DFT results

## Ga₄SSe₄Te in C2/m
r²SCAN+rVV10 results
mean distance d_avg of the 6 nearest atoms from the Ga site: 2.684 angstrom